Co3Pt2Ni (#156), in the Ru3Pt2Ni lattice; PBEsol+DMFT; linear specific heat coefficient γ 189.90 mJ/(mol K²)
Hf4RhAu (P4/mmm); PBEsol+DMFT; linear specific heat coefficient γ 8.052 mJ/(mol K²)
WMoC2 (#44); r2SCAN; distance to the convex hull 17 meV per atom; cohesion energy 7.36 eV atom⁻¹; D(E_F) 0.04 per eV per atom; Sommerfeld constant without mass enhancement 0.44 mJ/(mol K²); density ρ 12.15 g cm⁻³; spin-orbit-corrected formation energy per atom -0.138 eV atom⁻¹
Cu3Sn (#194); r2SCAN; vibrational entropy at 50 K 18.4 J/(mol K); vibrational entropy at 100 K 57.6 J/(mol K); vibrational entropy at 200 K 116.0 J/(mol K); vibrational entropy at 298 K 153.6 J/(mol K); vibrational entropy at 600 K 222.0 J/(mol K); vibrational entropy at 1000 K 272.4 J/(mol K)
RuPtZnAl (#216); PBEsol+DMFT; linear specific heat coefficient γ 2.964 mJ/(mol K²)
PdGe2 (#58); r2SCAN; distance to the convex hull 103 meV per atom; cohesion energy 4.13 eV atom⁻¹; D(E_F) 0.34 per eV per atom; Sommerfeld constant without mass enhancement 2.43 mJ/(mol K²); density ρ 7.92 g cm⁻³
MnPd5Zn2 (I4/mmm); r2SCAN; distance to the convex hull 1 meV per atom; cohesion energy 3.84 eV atom⁻¹; D(E_F) 0.20 per eV per atom; Sommerfeld constant without mass enhancement 3.84 mJ/(mol K²); density ρ 10.33 g cm⁻³
V2RhPd (P4/mmm); r2SCAN; distance to the convex hull 52 meV per atom; cohesion energy 5.04 eV atom⁻¹; D(E_F) 0.67 per eV per atom; Sommerfeld constant without mass enhancement 6.32 mJ/(mol K²); density ρ 9.33 g cm⁻³
Y5RuAg2 (#55); r2SCAN; distance to the convex hull 31 meV per atom; cohesion energy 4.36 eV atom⁻¹; D(E_F) 0.81 per eV per atom; Sommerfeld constant without mass enhancement 15.28 mJ/(mol K²); density ρ 6.18 g cm⁻³
Sc8CN3S4 (#166); r2SCAN; distance to the convex hull 36 meV per atom; cohesion energy 6.11 eV atom⁻¹; D(E_F) 0.32 per eV per atom; Sommerfeld constant without mass enhancement 12.0 mJ/(mol K²); density ρ 3.87 g cm⁻³
Pt4AgBi (F-43m); r2SCAN; distance to the convex hull 70 meV per atom; cohesion energy 4.70 eV atom⁻¹; D(E_F) 0.75 per eV per atom; Sommerfeld constant without mass enhancement 10.56 mJ/(mol K²); density ρ 16.73 g cm⁻³
Sc4TiCo5 (P4/mmm); r2SCAN; distance to the convex hull 6 meV per atom; cohesion energy 4.76 eV atom⁻¹; D(E_F) 0.35 per eV per atom; Sommerfeld constant without mass enhancement 8.3 mJ/(mol K²); density ρ 5.78 g cm⁻³
NiPt3Cu2 (#123); r2SCAN; distance to the convex hull 12 meV per atom; cohesion energy 5.07 eV atom⁻¹; D(E_F) 0.68 per eV per atom; Sommerfeld constant without mass enhancement 9.60 mJ/(mol K²); density ρ 15.96 g cm⁻³; spin-orbit-corrected formation energy per atom -0.140 eV atom⁻¹
In2Se5 (#87); PET-OMAD-S (machine-learned potential); S(298.15 K) 285.04 J/(mol K)
YZn5 (#194); r2SCAN; distance to the convex hull 18 meV per atom; cohesion energy 2.24 eV atom⁻¹; D(E_F) 0.25 per eV per atom; Sommerfeld constant without mass enhancement 3.54 mJ/(mol K²); density ρ 6.91 g cm⁻³
Y2IrPtSi4 (Amm2); r2SCAN; distance to the convex hull 22 meV per atom; cohesion energy 6.00 eV atom⁻¹; D(E_F) 0.32 per eV per atom; Sommerfeld constant without mass enhancement 6.08 mJ/(mol K²); density ρ 7.82 g cm⁻³; spin-orbit-corrected formation energy per atom -1.031 eV atom⁻¹
wurtzite CdTe (P63mc); r2SCAN+rVV10; isochoric molar heat capacity at 50 K 26.6 J/(mol K); isochoric molar heat capacity at 100 K 40.8 J/(mol K); isochoric molar heat capacity at 200 K 47.2 J/(mol K); isochoric molar heat capacity at 298 K 48.6 J/(mol K); isochoric molar heat capacity at 600 K 49.6 J/(mol K); isochoric molar heat capacity at 1000 K 49.8 J/(mol K) [lab value: CdTe (F-43m): heat capacity = 11.924 cal/(mol K) (298 K)]
Heusler Ru2TiSn (Fm-3m); r2SCAN; vibrational entropy at 50 K 5.6 J/(mol K); vibrational entropy at 100 K 29.6 J/(mol K); vibrational entropy at 200 K 78.8 J/(mol K); vibrational entropy at 298 K 114.4 J/(mol K); vibrational entropy at 600 K 181.2 J/(mol K); vibrational entropy at 1000 K 231.6 J/(mol K)
titanium ditelluride (TiTe2) (#186); PBEsol+DMFT; linear specific heat coefficient γ 4.614 mJ/(mol K²)
La2MgNi2 (#71); r2SCAN; distance to the convex hull 52 meV per atom; cohesion energy 3.97 eV atom⁻¹; D(E_F) 0.85 per eV per atom; Sommerfeld constant without mass enhancement 10.00 mJ/(mol K²); density ρ 6.24 g cm⁻³
VMoN (#129); PBEsol+DMFT; linear specific heat coefficient γ 4.941 mJ/(mol K²)
Y2BiOsO8 (#65); r2SCAN; distance to the convex hull 73 meV per atom; cohesion energy 5.68 eV atom⁻¹; D(E_F) 0.35 per eV per atom; Sommerfeld constant without mass enhancement 10.0 mJ/(mol K²); density ρ 6.97 g cm⁻³; spin-orbit-corrected formation energy per atom -2.198 eV atom⁻¹
O3-type sodium cobalt oxide (NaCoO2); r2SCAN+U; isochoric molar heat capacity at 50 K 3.6 J/(mol K); isochoric molar heat capacity at 100 K 19.6 J/(mol K); isochoric molar heat capacity at 200 K 53.2 J/(mol K); isochoric molar heat capacity at 298 K 72.4 J/(mol K); isochoric molar heat capacity at 600 K 91.6 J/(mol K); isochoric molar heat capacity at 1000 K 96.8 J/(mol K)
CoSc6Se5 (#12); r2SCAN; distance to the convex hull 0.0 meV per atom; cohesion energy 5.04 eV atom⁻¹; D(E_F) 0.21 per eV per atom; Sommerfeld constant without mass enhancement 5.9 mJ/(mol K²); density ρ 4.88 g cm⁻³